{"formula": "AgPd₆Zn₂", "sg": "Fmmm, no. 69", "xc": "r²SCAN", "Pd 4d partial density of states at the Fermi level per eV per Pd atom": 0.42, "Ag 4d partial density of states at the Fermi level per eV per Ag atom": 0.11, "Zn 3d partial density of states at the Fermi level per eV per Zn atom": 0.006}
{"formula": "CsCoFe2Cl8", "sg": "P-1", "xc": "r²SCAN", "mean combined spin moment of each Co atom and the polarization it induces [μ_B]": 2.86, "mean combined spin moment of each Fe atom and the polarization it induces [μ_B]": 4.42}
{"formula": "Ba₂KNaS₃", "sg": "R3m, no. 160", "xc": "AFQMC on cohesion (against r²SCAN+rVV10)", "change in cohesive energy on going from DFT to auxiliary-field QMC [eV atom⁻¹]": -0.16}
{"formula": "Ba2HfAs3", "sg": "Cmcm", "xc": "r²SCAN+rVV10", "centre of gravity of the occupied As 4p states with respect to the Fermi energy [eV]": -2.40}
{"formula": "CaV2O6", "sg": "Pmn21", "xc": "r²SCAN", "mean atomic volume [Å³/atom]": 13}
{"formula": "Am₅O₁₂Tc₂", "sg": "C2/m, no. 12", "xc": "r²SCAN", "absolute value of the spin moment μS at the Am site (SOC included) [μ_B]": 5.11, "absolute value of the spin moment μS at the Tc site (SOC included) [μ_B]": 1.16, "total ms (with SOC) [μB per formula unit]": 28.18}
{"formula": "K₂O₁₅Si₆Sn", "sg": "P1̄, no. 2", "xc": "r²SCAN", "hull distance [meV atom⁻¹]": 0.0, "atomization energy per atom [eV atom⁻¹]": 5.97, "mass density [g/cc]": 3.08, "ΔEf with SOC [eV atom⁻¹]": -2.815}
{"formula": "GeLaLiO₄", "sg": "Pbcn, no. 60", "xc": "r²SCAN", "hole eff. mass (a direction) [m0]": 3.2, "hole effective mass along the c axis [m0]": 3.4, "effective mass of holes in the b direction [m0]": 16}
{"formula": "PtSe₂", "sg": "R3̄m, no. 166", "xc": "r²SCAN+rVV10", "highest lattice vibrational frequency [cm⁻¹]": 234, "arithmetic mean of the phonon frequencies [cm⁻¹]": 166, "first-moment Debye temperature [K]": 319, "largest gap in the vibrational density of states (VDOS) [cm⁻¹]": 0, "zero-point energy [meV atom⁻¹]": 30.9, "cv at 298 K [J/(g K)]": 0.200}
{"formula": "Cs₂Mo₂O₇", "sg": "C2/m, no. 12", "xc": "r²SCAN+SOC", "valence-band spin-splitting energy [meV]": 0.00, "valence-band linear Rashba/Dresselhaus spin-splitting coefficient [eV Å]": 0.00, "energy separation of the spin-split conduction bands [meV]": 0.00, "conduction-band spin-splitting coefficient α [eV Å]": 0.00}
{"formula": "C₁₀Cl₈", "sg": "P2₁/c, no. 14", "case": "oxygen-for-chlorine substitution (O(Cl)), 4e site (0.25, 0.57, 0.26)", "xc": "HSE06", "(0/-) thermodynamic transition level above the valence band edge [eV]": 1.89, "(0/-) thermodynamic transition level below the conduction band edge [eV]": 1.03}
{"formula": "GaRh₃Sc₄", "sg": "P4/mmm, no. 123", "xc": "r²SCAN", "shear elastic modulus [GPa]": 54.8, "elastic modulus (E) [GPa]": 144, "transverse contraction ratio": 0.31, "mass density [g/cc]": 6.78, "B [GPa]": 127, "elastic anisotropy (universal index)": 0.10}
{"formula": "C10H15Cl2N3Zn", "sg": "P-1", "xc": "r²SCAN+rVV10", "mean net atomic charge of N from Bader analysis [e]": -1.25, "mean net atomic charge of H from Bader analysis [e]": 0.06, "mean net atomic charge of Zn from Bader analysis [e]": 1.21, "mean net atomic charge of C from Bader analysis [e]": 0.30, "mean net atomic charge of Cl from Bader analysis [e]": -0.70}
{"formula": "C₄H₄O₂", "sg": "P1̄, no. 2", "xc": "r²SCAN+rVV10", "electron effective mass for density of states calculations [m0]": 8.4, "Nc at room temperature [per cm³]": 6.1e+20, "energy separation between the two lowest conduction bands [eV]": 0.41, "effective hole mass [m0]": 3.9, "effective hole mass for density of states calculations [m0]": 7.2, "effective density of states in the valence band at room temperature [per cm³]": 4.8e+20}
{"formula": "BiIn2SbTe6", "sg": "Pm", "case": "sheet, 1 layer", "xc": "r²SCAN+D3(BJ)", "cleavage energy Ecl [J m⁻²]": 0.3}
{"formula": "amorphous Zr36Hf26Nb23Al15 oxide", "xc": "r²SCAN+rVV10", "remark": "a learned potential made the glass", "glass-limit thermal conductivity at room temperature from Cahill's formula [W m⁻¹ K⁻¹]": 1.0, "κ_min (Cahill-Pohl, high-T limit) [W m⁻¹ K⁻¹]": 1.2, "longitudinal acoustic (LA) sound velocity vLA [km/s]": 5.50, "transverse speed of sound [km/s]": 2.86}
{"formula": "AlIn₂P₃", "sg": "I4̄m2, no. 119", "case": "free holes", "xc": "r²SCAN+SOC", "thermopower S with 1e+18 carriers/cm³ at room temperature [μV/K]": 482, "thermopower S with 1e+19 carriers/cm³ at room temperature [μV/K]": 292, "thermopower S with 1e+20 carriers/cm³ at room temperature [μV/K]": 130, "thermopower S with 1e+21 carriers/cm³ at room temperature [μV/K]": 53}
{"formula": "As₂In₅Sb₃", "sg": "R3m, no. 160", "case": "+0.75% (112̄0) biaxial strain", "xc": "r²SCAN+D4", "total energy per atom referenced to zero strain [meV atom⁻¹]": 0.977, "average in-plane normal stress (+ tensile, − compressive) [GPa]": 0.674}
{"formula": "La4Au3Zn", "sg": "Pmm2", "xc": "PBEsol", "wavenumber of the lowest-lying optical phonon at the Brillouin zone centre (negative if imaginary) [cm⁻¹]": 17.78}
{"formula": "SiTi", "sg": "Cmcm, no. 63", "xc": "PBEsol", "formation energy [eV atom⁻¹]": -0.8, "expt.": "SiTi (Pnma): formation enthalpy -39.2 kcal/mol (298 K)"}
{"formula": "Ba₂CoO₄", "sg": "Pnma, no. 62", "xc": "HSE06", "calculated minimum direct band gap [eV]": 3.19}
{"formula": "Ag₄CaSb₂", "sg": "R3̄m, no. 166", "xc": "r²SCAN", "Vzz at the Ca nucleus [×10²¹ V/m²]": -0.16, "electric field gradient asymmetry η at the calcium nucleus": 0.00, "magnitude of the Ca quadrupole coupling constant [MHz]": 0.161, "highest NQR transition frequency for Ca [MHz]": 0.035, "Vzz at the Sb nucleus [×10²¹ V/m²]": 3.55, "electric field gradient asymmetry η at the antimony nucleus": 0.00}
{"formula": "CoNaO₆SmW", "sg": "P2₁, no. 4", "case": "temperature: 300 K", "xc": "r²SCAN+U", "median mean free path Λ of thermal energy carriers [nm]": 42, "median velocity of the phonons responsible for heat conduction [km/s]": 2.7, "thermal-conductivity-weighted median phonon lifetime [ps]": 14}
{"formula": "Ag₁₂Al₆Mg", "sg": "R3̄, no. 148", "xc": "r²SCAN", "incompressibility [GPa]": 104}
{"formula": "HfMoN₄Ti₂", "sg": "Pmm2, no. 25", "xc": "PBEsol", "mean density of states in a window of roughly ±0.2 eV centred on EF [states/eV per atom]": 0.482, "isotropic shear modulus μ (Hill approximation) [GPa]": 163.3, "polycrystalline Young's modulus (Hill) [GPa]": 415.8, "Hill-averaged Poisson ratio": 0.273, "longitudinal acoustic velocity (polycrystalline average) [km/s]": 7.663, "polycrystalline transverse sound velocity [km/s]": 4.282}
{"formula": "B₂BaHfO₆", "sg": "R3̄c, no. 167", "case": "fluorine-for-oxygen substitution (F(O)), Δμ at the growth limit of lowest defect ΔHf", "xc": "r²SCAN with HSE06 band edges", "remark": "further charges may be stable", "defect formation enthalpy with the Fermi energy at midgap [eV]": 0.61}
{"formula": "CuGaMg", "sg": "P6̄2m, no. 189", "xc": "r²SCAN", "imaginary part of the dielectric constant due to interband transitions at 3 eV": 14, "imaginary part of the dielectric constant due to interband transitions at 5 eV": 4.2}
{"formula": "SrAg6Si2", "sg": "P4/mmm", "xc": "r²SCAN", "mean atomic volume [Å³/atom]": 19}
{"formula": "SZn", "sg": "P3m1, no. 156", "xc": "r²SCAN", "hull distance [meV atom⁻¹]": 0.0, "atomization energy per atom [eV atom⁻¹]": 3.19, "mass density [g/cc]": 4.13, "expt.": "SZn (phase not stated): cohesive energy 3.16 eV per atom; SZn (wurtzite 2H, P63mc): density 4.09 g/cm³ (X-ray density)"}
{"formula": "NdPdAs", "sg": "P63/mmc", "xc": "r²SCAN", "imaginary part of the dielectric constant due to interband transitions at 3 eV": 9.7, "imaginary part of the dielectric constant due to interband transitions at 5 eV": 8.4}
{"formula": "BaBi₂Pd", "sg": "Cmmm, no. 65", "xc": "r²SCAN+rVV10", "shear elastic modulus [GPa]": 19.7, "elastic modulus (E) [GPa]": 52.5, "transverse contraction ratio": 0.33, "mass density [g/cc]": 8.98, "B [GPa]": 50.6, "elastic anisotropy (universal index)": 4.1}
{"formula": "C₉H₉NO₂S", "sg": "P1̄, no. 2", "xc": "r²SCAN+rVV10", "mean atoms-in-molecules (AIM) basin volume for C [Å3]": 10.3, "mean atoms-in-molecules (AIM) basin volume for H [Å3]": 6.1, "mean atoms-in-molecules (AIM) basin volume for O [Å3]": 19.1, "mean atoms-in-molecules (AIM) basin volume for N [Å3]": 21.1, "mean atoms-in-molecules (AIM) basin volume for S [Å3]": 6.9}